{"formula": "La5Ni2Pd5", "sg": "C2/m", "xc": "r2SCAN", "theoretical E_gap [eV]": 0.00}
{"formula": "C", "sg": "P6/mmm", "case": "sheet, 1 layer", "xc": "r2SCAN+rVV10", "cleavage energy E_cl [J m⁻²]": 0.29}
{"formula": "melt-quenched amorphous Hf0.58Al0.3Zr0.12O1.85", "xc": "r2SCAN+rVV10", "remark": "a learned potential made the glass", "density (d) [g cm⁻³]": 7.541, "E [GPa]": 144.654, "cation coordination number (mean)": 5.928, "average distance between bonded atoms [Å]": 2.045, "per-atom formation energy [eV/atom]": -3.571}
{"formula": "α-SrAl2O4", "xc": "TPSS", "threshold energy for strong absorption (10 per micrometer) [eV]": 5.891, "optical reflectivity at a wavelength of 589 nm [%]": 7.024, "589 nm refractive index": 1.721, "extinction coefficient κ (λ = 589 nm)": 0.000, "193 nm refractive index": 2.086, "extinction coefficient κ (λ = 193 nm)": 0.213, "experiment": "refractive index 1.649 (at 589 nm, least principal value)"}
{"formula": "Ti2FeRh2CuAl2", "sg": "P-4m2", "xc": "r2SCAN", "principal component of the electric field gradient at the titanium site [×10²¹ V/m²]": -0.97, "EFG asymmetry parameter η at the Ti site": 1, "magnitude of the Ti quadrupole coupling constant [MHz]": 5.77, "highest pure quadrupole resonance frequency of titanium [MHz]": 1.10, "principal component of the electric field gradient at the iron site [×10²¹ V/m²]": -0.73, "EFG asymmetry parameter η at the Fe site": 0.00}
{"formula": "orthorhombic LaAuZn3", "sg": "#63", "xc": "r2SCAN", "resistivity–mean free path product along the worst axis [×10⁻¹⁶ Ω m²]": 18.4}
{"formula": "orthorhombic Ag8GeS6", "sg": "#31", "xc": "r2SCAN", "normalized first moment of the occupied S 3p projected density of states about the VBM [eV]": -3.22}
{"formula": "BaO2", "sg": "C2/c", "case": "N on O's site, in equilibrium with the phases into which the crystal would decompose", "xc": "r2SCAN with HSE06 band edges", "ΔE_f(q = 0) with the Fermi energy at the VBM [eV]": 2.11, "ΔE_f(q = -1) with the Fermi energy at the VBM [eV]": 4.97}
{"formula": "C15H11BrN2O", "sg": "P-1", "xc": "r2SCAN + spin-orbit coupling", "spin-splitting energy ΔE (VB) [meV]": 0.00, "valence-band spin-splitting coefficient α [eV Å]": 0.00, "spin-orbit-induced spin splitting in the conduction band [meV]": 0.00, "conduction-band spin-splitting constant α [eV Å]": 0.00}
{"formula": "orthorhombic Ti3Nb3Ir2", "sg": "#25", "xc": "WC+SOC", "D(E) averaged from about 0.2 eV below to about 0.2 eV above E_F [states/eV per atom]": 0.872}
{"formula": "Ti5O8", "sg": "P1", "case": "(11-1) surface", "xc": "r2SCAN", "γ_surf [J m⁻²]": 1.22}
{"formula": "CsIrSe2", "sg": "P-3m1", "xc": "PBEsol", "bulk modulus B_0 [GPa]": 64}
{"formula": "monoclinic MnRhS4", "sg": "#14", "xc": "r2SCAN", "magnetization M [Bohr magnetons per atom]": 0.00}
{"formula": "hexagonal SnSe", "sg": "#194", "xc": "PBEsol", "D(E) averaged from about 0.2 eV below to about 0.2 eV above E_F [states/eV per atom]": 0.212, "⟨v_F⟩ [10⁵ m/s]": 6.804, "E − E(I4/mmm) [meV per atom]": 12.85}
{"formula": "HfZr2", "sg": "Cmcm", "xc": "r2SCAN", "DOS at the Fermi level (SOC included) [per eV per atom]": 0.75, "cohesive energy with SOC [eV/atom]": 5.72}
{"formula": "monoclinic K2NiRh2O6", "sg": "#12", "xc": "r2SCAN+U shifted to the HSE06 gap", "n (λ = 589 nm, E at 47° to b)": 1.72, "refractive index (589 nm, 44° from c)": 2.08, "refractive index for 589 nm light polarised at an angle of 34° to the a-axis": 4.27}
{"formula": "orthorhombic IrAsSe", "sg": "#29", "case": "mobile electrons", "xc": "HSE06 + spin-orbit coupling", "Seebeck coefficient at 900 K and a carrier concentration of 1e+18 cm⁻³ [μV/K]": -614, "Seebeck coefficient at 900 K and a carrier concentration of 1e+19 cm⁻³ [μV/K]": -417, "Seebeck coefficient at 900 K and a carrier concentration of 1e+20 cm⁻³ [μV/K]": -234, "Seebeck coefficient at 900 K and a carrier concentration of 1e+21 cm⁻³ [μV/K]": -130}
{"formula": "thortveitite (Sc2Si2O7)", "sg": "C2/m", "xc": "GW (G0W0@r2SCAN)", "theoretical E_gap [eV]": 7.79}
{"formula": "melt-quenched amorphous Al0.62B0.2Si0.11Ca0.07O1.52", "xc": "r2SCAN+rVV10", "remark": "a learned potential made the glass", "harmonic phonon specific heat at 500 K [J/(g K)]": 1.03, "harmonic phonon specific heat at 600 K [J/(g K)]": 1.09}
{"formula": "trigonal AgCuNiF6", "sg": "#163", "xc": "r2SCAN+U", "average frequency weighted by the Ag partial VDOS [1/cm]": 107, "average frequency weighted by the Cu partial VDOS [1/cm]": 262, "average frequency weighted by the Ni partial VDOS [1/cm]": 228, "average frequency weighted by the F partial VDOS [1/cm]": 285}
{"formula": "rhombohedral K2Sr(SeO4)2", "sg": "#166", "xc": "r2SCAN", "basal-plane hole effective mass [mₑ]": 3.6, "c-axis hole effective mass [mₑ]": 35}
{"formula": "monoclinic MnSnSbO6", "sg": "#15", "xc": "r2SCAN+U", "theoretical minimum direct energy gap [eV]": 0.93, "theoretical band gap with SOC [eV]": 0.82}
{"formula": "orthorhombic Ti4In3B2", "sg": "#47", "xc": "r2SCAN", "largest atomic magnetic moment [μB]": 1.04, "μ_0M_s [T]": 0.00, "unsigned degree of spin polarisation at E_F [%]": 0.00}
{"formula": "orthorhombic YBe2B4O8(BO3)", "sg": "#33", "xc": "r2SCAN", "convex hull distance ΔE_hull [meV per atom]": 0.0, "cohesion energy [eV/atom]": 6.78, "theoretical density [g cm⁻³]": 3.03}
{"formula": "tetragonal LiSiBO4", "sg": "#82", "xc": "HSE06", "theoretical minimum direct energy gap [eV]": 9.09, "theoretical band gap with SOC [eV]": 8.59}
{"formula": "monoclinic FeNiSe4", "sg": "#12", "case": "2D slab, 2 ML", "xc": "rVV10", "D(E) averaged from about 0.2 eV below to about 0.2 eV above E_F [states/eV per atom]": 0.596, "spin polarisation near the Fermi level [%]": -45.68, "largest local magnetic moment (spin contribution) [μB]": 1.577}
{"formula": "hexagonal CsYS2", "sg": "#194", "xc": "MACE-MPA-0 (machine-learned potential)", "bulk modulus B_0 [GPa]": 41}
{"formula": "cubic VCo2Zn", "sg": "#225", "xc": "vdW-DF-cx", "volume [Å³/atom]": 11.3}
{"formula": "monoclinic Au2InGaO6", "sg": "#15", "xc": "r2SCAN", "ΔH_f [eV/atom]": -1.01}
{"formula": "monoclinic Ba2AuBi2", "sg": "#12", "xc": "r2SCAN+rVV10", "ΔH_f [eV/atom]": -0.93}
{"formula": "orthorhombic CaMgB14", "sg": "#74", "case": "point defect C_B, Wyckoff position 8h (0, 0.14, 0.38)", "xc": "HSE06", "charge-state transition level (+/0) referenced to the VBM [eV]": 1.74, "charge-state transition level (+/0) under the CBM [eV]": 0.03}
{"formula": "monoclinic Mg2BrI3", "sg": "#6", "case": "2D slab, 2 ML", "xc": "LDA", "cleavage energy E_cl [J m⁻²]": 0.17}